With r2SCAN with spin–orbit coupling, we obtain for monoclinic Ba2SrTeO6 in C2/m a valence spin splitting of 0.00 meV, a valence spin splitting coefficient α of 0.00 eV Å, a conduction spin splitting of 0.00 meV and a conduction spin splitting coefficient α of 0.00 eV Å.

Calculations on rhombohedral AgSn3 intermetallic in R-3m with PET-OMat-S (machine-learned potential) yield an energy of formation of 0.08 eV per atom.

With HSE06, we obtain for trigonal lithium yttrium palladium germanide (LiYPd2Ge2) in P-3m1 a theoretical band gap of 0.00 eV.

Calculations on monoclinic BaAu2(SO4)4 in C2/m (at T = 600 K) with r2SCAN yield a median speed (heat carriers along the best direction) of 1.8 km/s.